Computed values

Within r²SCAN, Mn3W3Si2 (R32) is found to have a conventional cell volume (hexagonal axes) of 307.4 Å³ and a number of formula units Z of 3.
Within PET-OMat-S (machine-learned potential), PdPtGeSi (Pmn2_1) is found to have a cell volume of 127.7 Å³, a number of atoms in the cell of 8 and a volume per atom of 15.96 Å³.
Within GGA-PBEsol, Pb2SSe (P4/nmm) is found to have a unit cell volume of 216.8 Å³ and a number of atoms in the cell of 8.
Within r²SCAN, La (P6_3/m) (remark: doubtful: this method may have relaxed the cell to another structure than the given one) is found to have a unit cell volume (2 atoms) of 74.54 Å³ and a volume per atom of 37.27 Å³.